Calculations on tetragonal HgBeCl₄ [P4₂/m, No. 84] with a learned potential, harmonic, on a structure that the potential relaxed and DFT didn't yield a ratio of the lowest phonon gap's upper edge to its lower (1 if there is no gap) by a learned potential of 1.03, a zero-point energy by a learned potential of 40.3 meV per atom and a vibrational entropy at 298 K by a learned potential of 230.4 J/(mol K).